Simulation summary

- Ba2OTe (P4/nmm), N substitutional on Te: r²SCAN+rVV10 with HSE06 band edges zero phonon line (hole capture at charge -1) 1.87 eV, relaxation energy (hole capture at charge -1) 0.64 eV, mean phonon energy (hole capture at charge -1) 24 meV, classical barrier to nonradiative capture (hole capture at charge -1) 0.60 eV, emission peak if radiative (hole capture at charge -1) 1.23 eV, emission width at 300 K (hole capture at charge -1) 0.44 eV
- AgBiF4 (P4/mmm), Ag-on-Bi antisite defect: r²SCAN with HSE06 band edges (remark: further charges may be stable) zero phonon line (electron capture at charge -1) 1.84 eV, relaxation energy (electron capture at charge -1) 1.34 eV, mean phonon energy (electron capture at charge -1) 42 meV, lower bound on the Huang Rhys factor (electron capture at charge -1) 32.2, classical barrier to nonradiative capture (electron capture at charge -1) 0.05 eV
- CaAs2O6 (P-31m), W substitutional on As: r²SCAN with HSE06 band edges (remark: further charges may be stable) zero phonon line (hole capture at charge 0) 3.68 eV
- AuAlTe2 (P42/m), Au vacancy: r²SCAN+rVV10 with HSE06 band edges zero phonon line (electron capture at charge 0) 1.49 eV, relaxation energy (electron capture at charge 0) 0.69 eV, mean phonon energy (electron capture at charge 0) 20 meV, classical barrier to nonradiative capture (electron capture at charge 0) 0.23 eV, emission peak if radiative (electron capture at charge 0) 0.80 eV, emission width at 300 K (electron capture at charge 0) 0.45 eV
- TiSi2O6 (C2/c), Ti self-interstitial: r²SCAN with HSE06 band edges (remark: further charges may be stable) zero phonon line (hole capture at charge +2) 3.03 eV, relaxation energy (hole capture at charge +2) 0.64 eV, mean phonon energy (hole capture at charge +2) 88 meV, lower bound on the Huang Rhys factor (hole capture at charge +2) 7.2, classical barrier to nonradiative capture (hole capture at charge +2) 2.25 eV, emission peak if radiative (hole capture at charge +2) 2.39 eV
- ZrO2 (Pca21), Li on Zr's site: r²SCAN with HSE06 band edges (remark: further charges may be stable) zero phonon line (electron capture at charge -1) 3.63 eV
- ordered In1.5Al0.5O3 (R-3), Al-on-In antisite defect: r²SCAN with HSE06 band edges (remark: further charges may be stable) zero phonon line (electron capture at charge +1) 2.58 eV, relaxation energy (electron capture at charge +1) 1.12 eV, mean phonon energy (electron capture at charge +1) 57 meV, lower bound on the Huang Rhys factor (electron capture at charge +1) 19.7, classical barrier to nonradiative capture (electron capture at charge +1) 0.48 eV, emission peak if radiative (electron capture at charge +1) 1.47 eV
- olivine-type calcium thiosilicate, S-on-Si antisite defect: r²SCAN with HSE06 band edges zero phonon line (hole capture at charge -1) 2.24 eV, relaxation energy (hole capture at charge -1) 1.14 eV, mean phonon energy (hole capture at charge -1) 18 meV, lower bound on the Huang Rhys factor (hole capture at charge -1) 63.0, classical barrier to nonradiative capture (hole capture at charge -1) 0.27 eV, emission peak if radiative (hole capture at charge -1) 1.10 eV
- AgZn2InS4 (I-42m), In vacancy: r²SCAN with HSE06 band edges (remark: further charges may be stable) zero phonon line (electron capture at charge 0) 1.18 eV
- Sc4C3 (I-43d), Sc self-interstitial: r²SCAN with HSE06 band edges (remark: further charges may be stable) zero phonon line (electron capture at charge +2) 0.60 eV, relaxation energy (electron capture at charge +2) 0.14 eV, mean phonon energy (electron capture at charge +2) 52 meV, lower bound on the Huang Rhys factor (electron capture at charge +2) 2.8, classical barrier to nonradiative capture (electron capture at charge +2) 0.36 eV, emission peak if radiative (electron capture at charge +2) 0.46 eV
- Lu2O2(O2) (C2/m), Lu vacancy: r²SCAN with HSE06 band edges (remark: further charges may be stable) zero phonon line (electron capture at charge -2) 3.58 eV, relaxation energy (electron capture at charge -2) 1.16 eV, mean phonon energy (electron capture at charge -2) 90 meV, classical barrier to nonradiative capture (electron capture at charge -2) 1.27 eV, emission peak if radiative (electron capture at charge -2) 2.43 eV, emission width at 300 K (electron capture at charge -2) 0.78 eV
- Ca5Si2N6 (C2/m), Fe substitutional on Ca, site 4i at 0.09 0 0.71: r²SCAN with HSE06 band edges zero phonon line (electron capture at charge +1) 1.94 eV, relaxation energy (electron capture at charge +1) 0.94 eV, mean phonon energy (electron capture at charge +1) 66 meV, lower bound on the Huang Rhys factor (electron capture at charge +1) 14.3, emission peak if radiative (electron capture at charge +1) 0.99 eV